DFT results

At the SevenNet-0 (machine-learned potential) level, Zn2Ir3La in P6/mmm shows a lowest optical phonon at the zone centre (negative if imaginary) of -81.51 cm⁻¹.
According to r2SCANh, MgTe2 in Pnnm has a magnetic moment of 0.0 μB per atom.